Calculated properties

Task: estimate the r2SCAN shifted to the HSE06 gap result for Cu2CaSiSe4 (I-42m).
Answer: theoretical absorption onset energy minus bandgap 0.34 eV, optical absorption edge at 10 μm⁻¹ (direct transitions only) 3.30 eV, α_direct at λ = 589 nm 0.00 per μm and limiting efficiency of a 0.5-micrometre-thick solar cell based on the direct absorption spectrum 9.1 %

Q: What does r2SCAN+rVV10 shifted to the HSE06 gap give for Cs3KPo2 (P-4m2)?
A: The theoretical absorption onset energy minus bandgap is 0.48 eV, the optical absorption edge at 10 μm⁻¹ (direct transitions only) is 3.14 eV, the α_direct at λ = 589 nm is 0.00 per μm and the limiting efficiency of a 0.5-micrometre-thick solar cell based on the direct absorption spectrum is 9.4 %.

Task: estimate the r2SCAN+rVV10 shifted to the HSE06 gap result for SmRbS4 (P4/nbm) (remark: 4f levels left out).
Answer: theoretical absorption onset energy minus bandgap 1.16 eV, optical absorption edge at 10 μm⁻¹ (direct transitions only) 3.70 eV, α_direct at λ = 589 nm 0.00 per μm and limiting efficiency of a 0.5-micrometre-thick solar cell based on the direct absorption spectrum 2.7 %

Task: estimate the r2SCAN+rVV10 shifted to the HSE06 gap result for C22H24N2O6 (P-1).
Answer: theoretical absorption onset energy minus bandgap 0.38 eV, optical absorption edge at 10 μm⁻¹ (direct transitions only) 2.68 eV, α_direct at λ = 589 nm 0.00 per μm and limiting efficiency of a 0.5-micrometre-thick solar cell based on the direct absorption spectrum 6.4 %

Task: estimate the r2SCAN+U shifted to the HSE06 gap result for RuCoSr4O8 (Cmmm).
Answer: theoretical absorption onset energy minus bandgap 0.26 eV, optical absorption edge at 10 μm⁻¹ (direct transitions only) 3.54 eV, α_direct at λ = 589 nm 0.00 per μm and limiting efficiency of a 0.5-micrometre-thick solar cell based on the direct absorption spectrum 6.2 %

Q: What does r2SCAN shifted to the HSE06 gap give for K2NpO6 (C2/m)?
A: The theoretical absorption onset energy minus bandgap is 0.32 eV, the optical absorption edge at 10 μm⁻¹ (direct transitions only) is 4.45 eV, the α_direct at λ = 589 nm is 0.00 per μm and the limiting efficiency of a 0.5-micrometre-thick solar cell based on the direct absorption spectrum is 5.4 %.

Task: estimate the r2SCAN+rVV10 shifted to the HSE06 gap result for SnMg3Se4 (I-42m).
Answer: theoretical absorption onset energy minus bandgap 0.75 eV, optical absorption edge at 10 μm⁻¹ (direct transitions only) 2.45 eV, α_direct at λ = 589 nm 0.00 per μm and limiting efficiency of a 0.5-micrometre-thick solar cell based on the direct absorption spectrum 9.6 %

Q: What does r2SCAN+rVV10 shifted to the HSE06 gap give for ZnAt2 (P42/nmc)?
A: The theoretical absorption onset energy minus bandgap is 0.07 eV, the optical absorption edge at 10 μm⁻¹ (direct transitions only) is 3.34 eV, the α_direct at λ = 589 nm is 0.00 per μm and the limiting efficiency of a 0.5-micrometre-thick solar cell based on the direct absorption spectrum is 16.2 %.

Q: What does r2SCAN+rVV10 shifted to the HSE06 gap give for Pb2Cs2TeSe2 (C2/m)?
A: The theoretical absorption onset energy minus bandgap is 0.80 eV, the optical absorption edge at 10 μm⁻¹ (direct transitions only) is 2.09 eV, the α_direct at λ = 589 nm is 12 per μm and the limiting efficiency of a 0.5-micrometre-thick solar cell based on the direct absorption spectrum is 13.8 %.

Q: What does r2SCAN+rVV10 shifted to the HSE06 gap give for HgAs2S4 (C2/m)?
A: The theoretical absorption onset energy minus bandgap is 0.38 eV, the optical absorption edge at 10 μm⁻¹ (direct transitions only) is 2.50 eV, the α_direct at λ = 589 nm is 0.018 per μm and the limiting efficiency of a 0.5-micrometre-thick solar cell based on the direct absorption spectrum is 12.8 %.

Task: estimate the r2SCAN+rVV10 shifted to the HSE06 gap result for Na2CdSnSe4 (I-4).
Answer: theoretical absorption onset energy minus bandgap 0.09 eV, optical absorption edge at 10 μm⁻¹ (direct transitions only) 3.14 eV, α_direct at λ = 589 nm 0.00 per μm and limiting efficiency of a 0.5-micrometre-thick solar cell based on the direct absorption spectrum 14.5 %

Task: estimate the r2SCAN shifted to the HSE06 gap + spin-orbit coupling result for SrPb4Se5 (Immm).
Answer: theoretical absorption onset energy minus bandgap 0.11 eV, optical absorption edge at 10 μm⁻¹ (direct transitions only) 1.58 eV, α_direct at λ = 589 nm 37 per μm and limiting efficiency of a 0.5-micrometre-thick solar cell based on the direct absorption spectrum 21.2 %

Task: estimate the r2SCAN shifted to the HSE06 gap + spin-orbit coupling result for BiRaKTeO6 (P4/nmm).
Answer: theoretical absorption onset energy minus bandgap 1.24 eV, optical absorption edge at 10 μm⁻¹ (direct transitions only) 3.73 eV, α_direct at λ = 589 nm 0.00 per μm and limiting efficiency of a 0.5-micrometre-thick solar cell based on the direct absorption spectrum 0.7 %

Task: estimate the r2SCAN shifted to the HSE06 gap result for Eu2Si5N8 (Pmn21).
Answer: theoretical absorption onset energy minus bandgap 0.06 eV, optical absorption edge at 10 μm⁻¹ (direct transitions only) 2.84 eV, α_direct at λ = 589 nm 0.00 per μm and limiting efficiency of a 0.5-micrometre-thick solar cell based on the direct absorption spectrum 11.2 %

Task: estimate the r2SCAN+rVV10 shifted to the HSE06 gap result for HfAg2Cs2Te4 (C222).
Answer: theoretical absorption onset energy minus bandgap 0.60 eV, optical absorption edge at 10 μm⁻¹ (direct transitions only) 3.00 eV, α_direct at λ = 589 nm 0.00 per μm and limiting efficiency of a 0.5-micrometre-thick solar cell based on the direct absorption spectrum 7.2 %

Task: estimate the r2SCAN+rVV10 shifted to the HSE06 gap result for Bi3GaTe6 (Cmc21).
Answer: theoretical absorption onset energy minus bandgap 0.29 eV, optical absorption edge at 10 μm⁻¹ (direct transitions only) 1.28 eV, α_direct at λ = 589 nm 72 per μm and limiting efficiency of a 0.5-micrometre-thick solar cell based on the direct absorption spectrum 18.3 %

Q: What does r2SCAN+rVV10 shifted to the HSE06 gap give for Ag2MgSnSe4 (I-4)?
A: The theoretical absorption onset energy minus bandgap is 0.13 eV, the optical absorption edge at 10 μm⁻¹ (direct transitions only) is 2.34 eV, the α_direct at λ = 589 nm is 6.9 per μm and the limiting efficiency of a 0.5-micrometre-thick solar cell based on the direct absorption spectrum is 30.2 %.

Task: estimate the r2SCAN shifted to the HSE06 gap result for LiRhS2 (P-3m1).
Answer: theoretical absorption onset energy minus bandgap 0.25 eV, optical absorption edge at 10 μm⁻¹ (direct transitions only) 2.28 eV, α_direct at λ = 589 nm 0.00 per μm and limiting efficiency of a 0.5-micrometre-thick solar cell based on the direct absorption spectrum 16.0 %

Q: What does r2SCAN+rVV10 shifted to the HSE06 gap give for InBiTl2Br6 (R3)?
A: The theoretical absorption onset energy minus bandgap is 0.14 eV, the optical absorption edge at 10 μm⁻¹ (direct transitions only) is 2.89 eV, the α_direct at λ = 589 nm is 0.00 per μm and the limiting efficiency of a 0.5-micrometre-thick solar cell based on the direct absorption spectrum is 8.7 %.

Q: What does r2SCAN shifted to the HSE06 gap give for Sn2PtNiTi2 (Pm)?
A: The theoretical absorption onset energy minus bandgap is 0.69 eV, the optical absorption edge at 10 μm⁻¹ (direct transitions only) is 1.60 eV, the α_direct at λ = 589 nm is 67 per μm and the limiting efficiency of a 0.5-micrometre-thick solar cell based on the direct absorption spectrum is 12.3 %.

Q: What does r2SCAN+rVV10 shifted to the HSE06 gap give for Tl3CsSe2 (C2/m)?
A: The theoretical absorption onset energy minus bandgap is 0.62 eV, the optical absorption edge at 10 μm⁻¹ (direct transitions only) is 2.05 eV, the α_direct at λ = 589 nm is 12 per μm and the limiting efficiency of a 0.5-micrometre-thick solar cell based on the direct absorption spectrum is 15.6 %.

Q: What does r2SCAN+rVV10 shifted to the HSE06 gap give for Rb2SrCeTe4 (P2/m)?
A: The theoretical absorption onset energy minus bandgap is 0.44 eV, the optical absorption edge at 10 μm⁻¹ (direct transitions only) is 1.93 eV, the α_direct at λ = 589 nm is 25 per μm and the limiting efficiency of a 0.5-micrometre-thick solar cell based on the direct absorption spectrum is 20.7 %.

Task: estimate the r2SCAN+rVV10 shifted to the HSE06 gap result for Hg2K3Cl7 (I4/mmm).
Answer: theoretical absorption onset energy minus bandgap 1.37 eV, optical absorption edge at 10 μm⁻¹ (direct transitions only) 3.59 eV, α_direct at λ = 589 nm 0.00 per μm and limiting efficiency of a 0.5-micrometre-thick solar cell based on the direct absorption spectrum 2.0 %

Q: What does r2SCAN+rVV10 shifted to the HSE06 gap give for NpCsSeS (P-3m1)?
A: The theoretical absorption onset energy minus bandgap is 0.45 eV, the optical absorption edge at 10 μm⁻¹ (direct transitions only) is 1.78 eV, the α_direct at λ = 589 nm is 19 per μm and the limiting efficiency of a 0.5-micrometre-thick solar cell based on the direct absorption spectrum is 19.8 %.

Q: What does r2SCAN+U shifted to the HSE06 gap give for Cu2NiMn3P6O24 (P1)?
A: The theoretical absorption onset energy minus bandgap is 0.20 eV, the optical absorption edge at 10 μm⁻¹ (direct transitions only) is 3.08 eV, the α_direct at λ = 589 nm is 0.90 per μm and the limiting efficiency of a 0.5-micrometre-thick solar cell based on the direct absorption spectrum is 19.5 %.

Task: estimate the r2SCAN shifted to the HSE06 gap result for Fe3VSe4 (P-4).
Answer: theoretical absorption onset energy minus bandgap 0.06 eV, optical absorption edge at 10 μm⁻¹ (direct transitions only) 2.00 eV, α_direct at λ = 589 nm 14 per μm and limiting efficiency of a 0.5-micrometre-thick solar cell based on the direct absorption spectrum 27.8 %

Task: estimate the r2SCAN+rVV10 shifted to the HSE06 gap result for K2ZnGeTe4 (I-42m).
Answer: theoretical absorption onset energy minus bandgap 0.86 eV, optical absorption edge at 10 μm⁻¹ (direct transitions only) 2.26 eV, α_direct at λ = 589 nm 4.4 per μm and limiting efficiency of a 0.5-micrometre-thick solar cell based on the direct absorption spectrum 12.5 %

Q: What does r2SCAN shifted to the HSE06 gap give for AgBiO5Se (C2/c)?
A: The theoretical absorption onset energy minus bandgap is 0.24 eV, the optical absorption edge at 10 μm⁻¹ (direct transitions only) is 3.22 eV, the α_direct at λ = 589 nm is 2.3 per μm and the limiting efficiency of a 0.5-micrometre-thick solar cell based on the direct absorption spectrum is 20.2 %.

Q: What does r2SCAN shifted to the HSE06 gap give for PtGeTe (Pca21)?
A: The theoretical absorption onset energy minus bandgap is 0.57 eV, the optical absorption edge at 10 μm⁻¹ (direct transitions only) is 1.26 eV, the α_direct at λ = 589 nm is 52 per μm and the limiting efficiency of a 0.5-micrometre-thick solar cell based on the direct absorption spectrum is 4.6 %.

Task: estimate the r2SCAN shifted to the HSE06 gap result for Pt2SeS (P-4m2).
Answer: theoretical absorption onset energy minus bandgap 0.53 eV, optical absorption edge at 10 μm⁻¹ (direct transitions only) 2.35 eV, α_direct at λ = 589 nm 1.2 per μm and limiting efficiency of a 0.5-micrometre-thick solar cell based on the direct absorption spectrum 19.8 %

Task: estimate the r2SCAN+rVV10 shifted to the HSE06 gap result for PaSBr3 (C2/m).
Answer: theoretical absorption onset energy minus bandgap 0.08 eV, optical absorption edge at 10 μm⁻¹ (direct transitions only) 2.83 eV, α_direct at λ = 589 nm 0.00 per μm and limiting efficiency of a 0.5-micrometre-thick solar cell based on the direct absorption spectrum 8.2 %

Task: estimate the r2SCAN shifted to the HSE06 gap result for BiMg2Na2P (P4mm).
Answer: theoretical absorption onset energy minus bandgap 0.18 eV, optical absorption edge at 10 μm⁻¹ (direct transitions only) 2.43 eV, α_direct at λ = 589 nm 5.4 per μm and limiting efficiency of a 0.5-micrometre-thick solar cell based on the direct absorption spectrum 22.4 %